First-principles data

We ran r2SCAN+U on NiO2 (Pa-3) and found that its unit cell volume (Z = 4) is 108.8 Å³ and its volume per atom is 9.070 Å³. We ran PET-OMat-S (machine-learned potential) on MgCd2Ge3As6 (C2) and found that its unit cell volume (Z = 2) is 629.9 Å³ and its volume per atom is 26.25 Å³. We ran r2SCAN+D3(BJ) on Cd2Al2Te5 (P-3m1) and found that its unit cell volume is 276.3 Å³, its number of atoms in the cell is 9 and its volume per atom is 30.70 Å³. When FeTi3N2 (P63/mmc, hexagonal) is calculated with PBEsol, the unit cell volume is 128.2 Å³ and the number of formula units Z is 2.